First-principles data

| crystal | space group | system | method | remark | result |
|---|---|---|---|---|---|
| cubic Cd3ZnSe4 | P-43m | hydrogen interstitial defect, growth conditions giving the lowest defect formation energy | r2SCAN+rVV10 with HSE06 band edges | - | formation energy with Fermi level at valence band top (charge +1) 0.66 eV; formation energy with Fermi level at valence band top (charge -1) 3.71 eV |
| L-SbOF | - | chlorine substituting for oxygen, growth conditions giving the lowest defect formation energy | r2SCAN+rVV10 with HSE06 band edges | further charges may be stable | formation energy with Fermi level at valence band top (charge 0) 2.59 eV; formation energy with Fermi level at valence band top (charge -1) 5.53 eV |
| triclinic Mg4ZrN4 | P-1 | nitrogen vacancy defect, Wyckoff position 2i (0.02, 0.32, 0.88), at the chemical potential limit that most favours the defect | r2SCAN with HSE06 band edges | further charges may be stable | formation energy with Fermi level at valence band top (charge +3) -3.47 eV; formation energy with Fermi level at valence band top (charge +2) -2.33 eV; formation energy with Fermi level at valence band top (charge +1) -1.07 eV; formation energy with Fermi level at valence band top (charge 0) 1.31 eV |
| tetragonal CsNa8B21O36 | I-4 | magnesium substituting for sodium, at (0.1, 0.39, 0.95), Wyckoff 8g, synthesis conditions most conducive to this defect | r2SCAN with HSE06 band edges | further charges may be stable | formation energy with Fermi level at valence band top (charge +1) -3.08 eV; formation energy with Fermi level at valence band top (charge 0) 2.00 eV; formation energy with Fermi level at valence band top (charge -1) 9.05 eV |